First-principles data

Crystal	Symmetry	Method	Volume of the unit cell [Å³]	Number of formula units Z
MgNbFe<sub>2</sub>	Fm-3m	PET-OMat-S (machine-learned potential)	219.8	4